Computed values

- BaPdS2(010) [Cmcm] grown on ZnSe(110) [F-43m]: r2SCAN+rVV10 work of separation 0.572 J/m², shortest distance across 2.42 Å, interface dipole -2.26 eV
- Fm-3m HfN(100) on P63/mmc Tb(0001): r2SCAN+rVV10 work of separation 2.45 J/m², shortest distance across 2.58 Å, contact potential -1.16 eV
- ZnV2O6(10-1) [C2/m] grown on Ca3SiO(100) [Pnma]: r2SCAN+rVV10 work of separation 1.61 J/m², shortest distance across 2.24 Å
- ZrO2(100) [P4_2/nmc] grown on SrMg2As2(10-11) [P-3m1]: r2SCAN+rVV10 work of separation 0.98 J/m², shortest distance across 1.94 Å, interface dipole -0.13 eV
- Cd(0001)/lithium metasilicate-structured Li2SiO3(100): r2SCAN+rVV10 (remark: this method failed a lab check: a work of adhesion's change between two substrates) work of separation 0.37 J/m², work of adhesion (at most twice the metal's surface energy) 0.37 J/m², contact angle 101 degrees
- RuGa2(111) [Fddd] grown on BaMg2Sb2(10-11) [P-3m1], lattice match 2: r2SCAN+rVV10 work of separation 1.25 J/m², shortest distance across 2.68 Å, interface dipole 1.28 eV
- Ta5N6(0001) [P6_3/mcm] grown on GaSb(111)A [F-43m]: r2SCAN+rVV10 (remark: this method failed a lab check: work of separation) work of separation 1.80 J/m²
- Pd7Se4(010) [P2_12_12] grown on PtF4(110) [Fdd2]: r2SCAN+rVV10 (remark: this method failed a lab check: work of separation) work of separation 1.63 J/m²
- K2Se(110) [Fm-3m] grown on FeP2(001) [Pnnm], lattice match 2: r2SCAN+rVV10 work of separation 0.891 J/m², shortest distance across 2.45 Å, interface dipole -2.22 eV
- NdZn(100) [Pm-3m] grown on KBrO3(11-20) [R3m]: r2SCAN+rVV10 (remark: this method failed a lab check: work of separation) work of separation 3.65 J/m²
- CrN(100) [Fm-3m] grown on GaAs(110) [F-43m]: r2SCAN+rVV10 work of separation 0.730 J/m², shortest distance across 2.57 Å, interface dipole -0.649 eV
- PaN(100) [Fm-3m] grown on Al(100) [Fm-3m]: r2SCAN+rVV10 work of separation 2.14 J/m², shortest distance across 1.99 Å, contact potential -1.66 eV
- MgCl2(0001) [P-3m1] grown on BaHI(001) [P4/nmm]: r2SCAN+rVV10 work of separation 0.141 J/m², shortest distance across 3.61 Å, interface dipole -0.257 eV
- Ag(111)/lithiophosphate-structured Li3PO4(110): r2SCAN+rVV10 (remark: this method failed a lab check: a work of adhesion's change between two substrates) work of separation 0.40 J/m², work of adhesion (at most twice the metal's surface energy) 0.40 J/m², contact angle 133 degrees
- LaFeO3(100) [Pnma] grown on AlAs(110) [F-43m]: r2SCAN+rVV10 work of separation 1.89 J/m², shortest distance across 1.81 Å, interface dipole -1.84 eV
- KCl(100) [Fm-3m] grown on TmNiSb(100) [F-43m]: r2SCAN+rVV10 work of separation 0.714 J/m², shortest distance across 2.67 Å, interface dipole -2.51 eV